| compound | case | method | remark | result |
|---|---|---|---|---|
| amorphous La2Hf2O7 | interstitial F atom (F(i)), site-to-site average | HSE06 | this method missed its lab check; a learned potential made the glass | vertical CTL (0 → -1) vs. VBM 2.75 eV; EC − Et, vertical transition 0 → -1 2.57 eV |
| amorphous SrTiO3 | Eu-on-Sr substitution (Eu(Sr)), site-to-site average | HSE06 | this method missed its lab check; a learned potential made the glass | vertical CTL (+1 → 0) vs. VBM 3.99 eV; EC − Et, vertical transition +1 → 0 0.81 eV; vertical CTL (0 → +1) vs. VBM 1.51 eV; EC − Et, vertical transition 0 → +1 3.29 eV |